VFeZnO4 (Imma) was studied in r²SCAN+U, where its maximum local moment m_max equals 3.97 μB, its saturation magnetization equals 0.47 T and its ferromagnetic stabilization energy relative to the lowest competing magnetic order equals -64 meV per magnetic atom. Within r2SCAN, AlCo3Y2 (R32) is found to have a maximum local moment m_max of 1.70 μB, a saturation magnetization of 0.42 T, an absolute spin polarisation at the Fermi level of 30 % and a ferromagnetic stabilization energy relative to the lowest competing magnetic order of 30 meV per magnetic atom. Within PBE, Mn2Na2S3 (P21/m) is found to have a maximum local moment m_max of 3.39 μB, a saturation magnetization of 0.00 T and a ferromagnetic stabilization energy relative to the lowest competing magnetic order of -551 meV per magnetic atom. Within r²SCAN+rVV10, HfMnCu2S4 (Pm) is found to have a maximum local moment m_max of 4.15 μB, a saturation magnetization of 0.00 T and a ferromagnetic stabilization energy relative to the lowest competing magnetic order of -31 meV per magnetic atom.